First-principles data

| compound | symmetry | system | functional | result |
|---|---|---|---|---|
| rhombohedral Rb3In3RuO8 | R-3m | - | DFT-r2SCAN | site-averaged Ru spin moment (incl. induced contributions) 2 μB |
| orthorhombic YMgIr | Pnma | - | DFT-r2SCAN | D(EF) 0.42 per eV per atom |
| trigonal Sr2SH2 | P-3m1 | under +4.5% shear between [1-100] and [0001] | DFT-HSE06 | mean distance to the closest neighbouring atom 2.601 angstrom; minimum distance from S to its nearest neighbors 2.948 angstrom; longest S bond length in the first coordination shell 3.015 angstrom |
| cubic Rb4SrPu3O12 | Im-3m | - | DFT-r2SCAN | Pu spin moment magnitude (with SOC) 1.79 μB; total spin moment (SOC included) 5.65 μB per formula unit |